Simulation summary

[HSE06+D3(BJ)] MgZn2Cl6 (C2/m): unit cell volume = 378.4 Å³, number of formula units Z = 2